Computed values

[r2SCAN+rVV10] Co3AsP (Pmm2): cell volume = 59.90 Å³, number of atoms in the cell = 5
[DFT-PBEsol] Mg4HgZnO6 (P-3m1): cell volume (Z = 1) = 122.3 Å³
[DFT-HSE06] Mo7Ta (#123): unit cell volume (8 atoms) = 125.5 Å³
[DFT-PBEsol] AuCaSc (#189): volume of the unit cell = 214.0 Å³, number of formula units Z = 3
[SevenNet-0 (machine-learned potential)] K3H2Br (P-3m1): cell volume V (Z = 1) = 168.4 Å³
[SevenNet-0 (machine-learned potential)] simple cubic Bi: unit cell volume (1 atom) = 35.27 Å³
[DFT (LDA)] Mg3P4Pd3 (#215): unit cell volume = 182.3 Å³, number of atoms in the cell = 10
[DFT-r2SCAN] AgAu11Cu10Ni2 (#123): unit cell volume = 691.7 Å³, number of atoms in the cell = 48
[DFT-r2SCAN] Ni3PtO6 (R3): unit cell volume (hexagonal axes) = 291.0 Å³, number of formula units Z = 3, volume per atom = 9.700 Å³
[rVV10] β-Bi2Mo2O9: cell volume = 1581 Å³, number of atoms in the cell = 104
[rev-vdW-DF2] TlGaCl6 (C2): unit cell volume = 409.8 Å³, number of formula units Z = 2
[GAM] Au: volume of the conventional unit cell = 75.33 Å³, number of atoms in the cell = 4
[PET-OMat-S (machine-learned potential)] ordered CsPbCl2.5Br0.5 (#38): cell volume = 756.1 Å³, number of atoms in the cell = 20
[DFT-r2SCAN] Co2PtSi2 (#127): unit cell volume = 116.6 Å³, number of atoms in the cell = 10
[r2SCAN-L] Ca2TeH2 (I4/mmm): cell volume = 186.7 Å³, number of formula units Z = 2
[r2SCANh] Cu15Ge8LiS32Zn8 (#81): cell volume (64 atoms) = 1189 Å³
[MACE-MPA-0 (machine-learned potential)] wurtzite AlSb: cell volume (4 atoms) = 119.8 Å³
[r2SCANh] Be2O3Zn (#36): cell volume = 195.1 Å³, number of formula units Z = 4, volume per atom = 8.130 Å³
[DFT-r2SCAN] Br3NiRb (#221): unit cell volume = 135.8 Å³, number of formula units Z = 1
[DFT-r2SCAN] AsMgSbSn (#24): cell volume V (16 atoms) = 496.0 Å³
[DFT-r2SCAN] MgIn2GeO6 (R3): conventional cell volume (hexagonal axes, Z = 3) = 330.0 Å³
[r2SCAN+rVV10] EuF4Mg (#36): cell volume V = 313.7 Å³, number of atoms in the cell = 24, volume per atom = 13.07 Å³
[PET-OMAD-S (machine-learned potential)] Nb2O5 (Cmmm): volume of the unit cell = 192.7 Å³, number of formula units Z = 2, volume per atom = 13.77 Å³
[DFT-PBEsol] sinoite (N2OSi2): unit cell volume = 239.4 Å³, number of formula units Z = 4